At the r²SCAN level, Nb6InSn (Amm2) shows a C_abs/V of a small sphere in water (400–700 nm) of 11 μm²/μm³ and a C_abs/V of a small sphere in water (700–1350 nm) of 3.8 μm²/μm³.
At the r²SCAN level, BaScGa2 (P4/mmm) shows a C_abs/V of a small sphere in water (400–700 nm) of 18 μm²/μm³ and a C_abs/V of a small sphere in water (700–1350 nm) of 6.1 μm²/μm³.